Simulation summary

Crystal; Symmetry; Theory; Result
cesium tin bismuth bromide (CsSnBiBr6); No. 149; SCAN; "conventional cell volume 391.3 Å³; number of formula units Z 1"
yttrium cobalt germanide (Y3Co4Ge4); No. 217; r2SCAN; conventional cell volume (Z = 2) 378.2 Å³
Hf3TiN4; Pm-3m; PBEsol; "conventional cell volume 88.13 Å³; number of formula units Z 1"
intermetallic NiCu3; No. 67; PET-OMat-S (machine-learned potential); "conventional cell volume (Z = 4) 185.0 Å³; volume per atom 11.56 Å³"
iron zinc silicide (Fe9ZnSi2); No. 139; r2SCAN; "conventional cell volume (Z = 2) 277.0 Å³; volume per atom 11.54 Å³"
Cs2PbO3; Cmcm; PBEsol; conventional cell volume (Z = 4) 529.2 Å³
intermetallic BaGa4; No. 139; r2SCAN; conventional cell volume (Z = 2) 223.5 Å³
sodium lithium calcium fluoride (NaLi2CaF5); No. 25; r2SCAN; "conventional cell volume 104.4 Å³; number of atoms in the cell 9"
intermetallic Sc2TaCo9; No. 166; r2SCAN; conventional cell volume (hexagonal axes, Z = 3) 463.0 Å³
tantalum iron carbide (Ta4FeC2); No. 63; r2SCAN; conventional cell volume (28 atoms) 371.8 Å³
Fe2B2O5; P-1; revPBE; "conventional cell volume 184.1 Å³; number of atoms in the cell 18; volume per atom 10.23 Å³"
zinc-blende CdS; F-43m; PET-OMat-S (machine-learned potential); "conventional cell volume 209.2 Å³; number of formula units Z 4"
ruthenium diselenide; No. 136; HSE12s; "conventional cell volume (6 atoms) 118.3 Å³; volume per atom 19.72 Å³"
C7H5NO5; P-1; r2SCAN+rVV10; conventional cell volume (36 atoms) 338.9 Å³
lanthanum iridium phosphide (LaIrP); No. 198; r2SCAN; conventional cell volume (12 atoms) 251.2 Å³
Mg2Au9; C2/m; PBEsol; conventional cell volume (Z = 2) 372.7 Å³
CSi2; I41/amd; SCAN; conventional cell volume (Z = 4) 156.4 Å³
intermetallic Mg2Zr2PdPt3; No. 44; HSE06; conventional cell volume (Z = 4) 568.5 Å³
InB2P3; No. 63; rev-vdW-DF2; conventional cell volume (Z = 4) 390.6 Å³
La2Ru2GeSi; No. 99; HSE06; "conventional cell volume 131.0 Å³; number of atoms in the cell 6; volume per atom 21.84 Å³"
radium hafnium nitride (Ra5Hf12N18); No. 162; r2SCAN; conventional cell volume (35 atoms) 522.9 Å³
palladium selenide (Pd3Se2); No. 63; r2SCAN; "conventional cell volume 344.6 Å³; number of formula units Z 4; volume per atom 17.23 Å³"
intermetallic Pt5AuZn6; No. 65; r2SCAN; conventional cell volume (24 atoms) 344.9 Å³
La3RhBi; Pnma; r2SCAN+rVV10; conventional cell volume (20 atoms) 620.6 Å³
intermetallic ZrTa; No. 65; PET-OMAD-S (machine-learned potential); conventional cell volume (Z = 2) 77.27 Å³
cesium zirconium selenide (Cs4Zr3Se14); No. 15; r2SCAN+rVV10; conventional cell volume (84 atoms) 2741 Å³
strontium thorium ruthenium sulfide (SrTh13RuS13); No. 63; r2SCAN+rVV10; "conventional cell volume (Z = 4) 2619 Å³; volume per atom 23.38 Å³"
Pb2ZnS2Te; I4mm; PBE; conventional cell volume (12 atoms) 349.1 Å³
scandium iron antimonide (Sc13Fe2Sb3); No. 174; PBE; "conventional cell volume 396.9 Å³; number of formula units Z 1"
Li2Mo2O5(SeO3)2; Pmn21; r2SCAN; "conventional cell volume 2664 Å³; number of formula units Z 12"
PtIBr; P21/c; r2SCAN+D4; conventional cell volume (12 atoms) 365.8 Å³
cadmium zinc selenide (Cd2ZnSe3); No. 119; PET-OMAD-S (machine-learned potential); "conventional cell volume 313.3 Å³; number of atoms in the cell 12"